compound; space group; system; method; remark; result
cubic Laves phase YCo₂(110) surface; -; terminated by a half-occupied layer of Co over YCo; r2SCAN meta-GGA; -; directionally averaged tensile surface stress 1.4 N/m
tetragonal ScMgPd₂; P4/mmm; -; r2SCAN meta-GGA; -; "volume-specific absorption cross-section σ_abs/V of a small sphere in H₂O (400–700 nm) 29 μm²/μm³; volume-specific absorption cross-section σ_abs/V of a small sphere in H₂O (700–1350 nm) 6.1 μm²/μm³"
orthorhombic Ca₂Ir₃; Immm; -; r2SCAN meta-GGA; -; "density of states at the Fermi energy including spin-orbit interaction 0.49 per eV per atom; cohesive energy including spin-orbit coupling 5.12 eV/atom"
hexagonal Tm(101̄1)/anti-K2NiF4-type Ca₄Bi₂O(001) junction; -; -; r²SCAN+rVV10; this method failed a lab check: work of separation; work of interfacial separation 1.16 J/m2
Ca2LaSbO6; R-3; -; r2SCAN meta-GGA; -; "average Ca Bader charge 1.60 e; average La Bader charge 2.13 e; average Sb Bader charge 3.04 e; average O Bader charge -1.39 e"
orthorhombic SrNi₂Al₃; Cmcm; -; r2SCAN meta-GGA; -; "ε2 at 0.5 eV excluding the intraband (Drude) term 74; ε2 at 0.75 eV excluding the intraband (Drude) term 46; ε2 at 1 eV excluding the intraband (Drude) term 28; ε2 at 1.25 eV excluding the intraband (Drude) term 19; ε2 at 1.5 eV excluding the intraband (Drude) term 16; ε2 at 2 eV excluding the intraband (Drude) term 14"
orthorhombic KCaInSe₃; Cmcm; -; r²SCAN+rVV10; -; "E_above_hull 62 meV atom⁻¹; E_coh 3.77 eV/atom; crystal density 4.02 g/cm^3"
monoclinic MgRh₃O₆; P2/m; -; r2SCAN meta-GGA; -; second-order elastic constant C46 6.2 GPa
ScZr2Ru2; Cmcm; -; r2SCAN meta-GGA; -; "scandium 3d occupation number per atom 1.7; scandium 3d band centre (filled states only, Fermi level at zero) -1.92 eV; zirconium 4d occupation number per atom 3.0; zirconium 4d band centre (filled states only, Fermi level at zero) -2.20 eV; ruthenium 4d occupation number per atom 7.4; ruthenium 4d band centre (filled states only, Fermi level at zero) -2.34 eV"
orthorhombic Sr₃Au₇Ge₄; Imm2; -; r2SCAN meta-GGA; -; ΔHf -0.54 eV/atom
rhombohedral Cd₃HgZn₃S₇; R3m; -; PET-OMat-S (machine-learned potential); without LO-TO splitting; highest Γ-point phonon frequency 317 cm^-1
tetragonal Zn₃BeSe₄; I4̄2m; Al_Be defect, at the allowed chemical potentials that minimize its formation energy; r²SCAN with HSE06 band edges; -; "E_f(q = +1, EF = E_VBM) -1.57 eV; E_f(q = 0, EF = E_VBM) 1.38 eV; E_f(q = -1, EF = E_VBM) 4.66 eV"
monoclinic ZnAl₂Te₂Se₂; C2; -; r2SCAN meta-GGA; -; "constant-volume temperature coefficient of the bandgap at 300 K -0.52 meV/K; band gap ZPR at fixed lattice parameters -87 meV; vibrational correction to the static bandgap at 300 K without lattice expansion -199 meV"
rhombohedral Sr₂CuO₂I; R3̄m; -; WC; -; computed energy band gap 2.47 eV
rhombohedral GeTa₃(PO₄)₆; R3; -; r2SCAN meta-GGA; -; "Pugh's ratio B/G 1.41; longitudinal speed of sound 5.54 km/s; S-wave velocity VS 3.35 km/s; average sound velocity 3.70 km/s; Debye characteristic temperature 460 K; minimum lattice thermal conductivity 1.2 W/m·K"
monoclinic YPd₂F₈; C2/m; -; r2SCAN meta-GGA; -; "yttrium 4d occupation number per atom 0.9; yttrium 4d band centre (filled states only, Fermi level at zero) -5.26 eV; palladium 4d occupation number per atom 8.1; palladium 4d band centre (filled states only, Fermi level at zero) -2.64 eV; fluorine 2p occupation number per atom 5.6; fluorine 2p band centre (filled states only, Fermi level at zero) -4.67 eV"